Computed values

| crystal | symmetry | theory | remark | result |
|---|---|---|---|---|
| BaCoIO6 | P312, no. 149 | PBE | - | net magnetic moment per formula unit 0.00 μB |
| Ba4Mn3HfO12 | R-3m, no. 166 | r2SCAN+U | - | magnetic moment 0.00 μB per formula unit |
| MnZn5O6 | Cm, no. 8 | HSE06 | not the ground state | total spin moment 5.00 μB per formula unit |
| Li2TiTeO6 | R3, no. 146 | r²SCAN | - | net magnetic moment 0.00 μB/formula unit |
| Fe2CoPd | Pmmm, no. 47 | r²SCAN | another spin order may be lower | net magnetic moment 8.05 μB/formula unit |
| Sc2SbTe | R-3m | r2SCAN+rVV10 | - | total magnetic moment per formula unit 0.00 μB |
| SbO(AsO4) | P21/c, no. 14 | r2SCAN+rVV10 | - | net moment 0.00 μB per formula unit |
| Fe8SeSTe6 | Amm2, no. 38 | PBEsol | another spin order may be lower | magnetic moment per formula unit 14.62 μB |
| CsBe4(BO3)3 | Pnma | r²SCAN | - | total magnetic moment 0.00 μB per formula unit |
| Heusler Co2TiGa | - | revPBE+D3 | - | magnetic moment 1.0 μB/formula unit |
| Li4Mo5O10 | C2, no. 5 | r2SCAN+U | - | magnetic moment 2.00 μB/formula unit |
| SrAgO2 | Cmcm | r2SCAN+rVV10 | - | magnetic moment 0.00 μB/formula unit |